Calculated properties

Within DFT (r2SCAN), K4Na2Ir2O7 (C2/m) is found to have a largest atomic moment of 1.03 μB, a magnetisation of 0.00 T and a lead of parallel spins over the best other order of -122 meV per magnetic atom.